Simulation summary

rhombohedral Cs3Rb2CuSb2 (cesium rubidium copper antimonide) in No. 166 / r²SCAN+rVV10 / n-type DOS effective mass 0.24 m0 / CB effective density of states at 300 K 2.9e+18 per cm³ / CB1–CB2 separation 0.70 eV / hole effective mass mp* 0.97 m0 / mdh* 2.1 m0 / Nv at 300 K 7.6e+19 per cm³
RbNa2AlF6 in P21/c / r²SCAN / n-type DOS effective mass 0.55 m0 / CB effective density of states at 300 K 1e+19 per cm³ / CB1–CB2 separation 1.91 eV / hole effective mass mp* 17 m0 / mdh* 17 m0 / Nv at 300 K 1.7e+21 per cm³
CsPbCuF6 in Imma / r²SCAN / n-type DOS effective mass 6.2 m0 / CB effective density of states at 300 K 3.9e+20 per cm³ / splitting between the lowest CB and the next like-spin CB 0.00 eV / hole effective mass mp* 2.0 m0 / mdh* 2.7 m0 / Nv at 300 K 1.1e+20 per cm³
trigonal Tl6TeS2 in No. 157 / r²SCAN+rVV10 / n-type DOS effective mass 1.6 m0 / CB effective density of states at 300 K 5e+19 per cm³ / CB1–CB2 separation 0.48 eV / hole effective mass mp* 0.50 m0 / mdh* 2.2 m0 / Nv at 300 K 8.3e+19 per cm³
tetragonal PbSeO4 (lead selenate) in No. 88 / r²SCAN / n-type DOS effective mass 1.5 m0 / CB effective density of states at 300 K 4.4e+19 per cm³ / CB1–CB2 separation 1.14 eV / hole effective mass mp* 1.5 m0 / mdh* 3.9 m0 / Nv at 300 K 1.9e+20 per cm³
monoclinic K2BiInO4 (potassium bismuth indium oxide) in No. 10 / r²SCAN / n-type DOS effective mass 0.65 m0 / CB effective density of states at 300 K 1.3e+19 per cm³ / CB1–CB2 separation 1.15 eV / hole effective mass mp* 1.8 m0 / mdh* 2.0 m0 / Nv at 300 K 7e+19 per cm³
trigonal AgGaSe2O8 in No. 147 / r²SCAN / n-type DOS effective mass 0.43 m0 / CB effective density of states at 300 K 7.2e+18 per cm³ / CB1–CB2 separation 1.86 eV / hole effective mass mp* 7.0 m0 / mdh* 25 m0 / Nv at 300 K 3.2e+21 per cm³
orthorhombic ZnCaSrSbAs in No. 36 / r²SCAN+rVV10 / n-type DOS effective mass 0.48 m0 / CB effective density of states at 300 K 8.4e+18 per cm³ / CB1–CB2 separation 0.57 eV / hole effective mass mp* 0.41 m0 / mdh* 0.56 m0 / Nv at 300 K 1.1e+19 per cm³
LiRa4Sb3O12 in Im-3m / r²SCAN / n-type DOS effective mass 0.36 m0 / CB effective density of states at 300 K 5.3e+18 per cm³ / CB1–CB2 separation 3.74 eV / hole effective mass mp* 3.2 m0 / mdh* 10 m0 / Nv at 300 K 8.2e+20 per cm³
cubic Rb2ZnMnCl6 (rubidium zinc manganese chloride) in No. 225 / r²SCAN+U+rVV10 / n-type DOS effective mass 0.34 m0 / CB effective density of states at 300 K 5e+18 per cm³ / splitting between the lowest CB and the next like-spin CB 1.22 eV / hole effective mass mp* 0.73 m0 / mdh* 1.6 m0 / Nv at 300 K 5.2e+19 per cm³
cubic K2LiVF6 (potassium lithium vanadium fluoride) in No. 225 / r²SCAN+U / n-type DOS effective mass 8.5 m0 / CB effective density of states at 300 K 6.2e+20 per cm³ / splitting between the lowest CB and the next like-spin CB 2.21 eV / energy separation to the opposite-spin conduction band minimum 1.24 eV / hole effective mass mp* 14 m0 / mdh* 12 m0
monoclinic Mg2Nb2O7 (magnesium niobium oxide) in No. 12 / r²SCAN / n-type DOS effective mass 2.5 m0 / CB effective density of states at 300 K 9.7e+19 per cm³ / CB1–CB2 separation 0.54 eV / hole effective mass mp* 1.7 m0 / mdh* 2.0 m0 / Nv at 300 K 7.1e+19 per cm³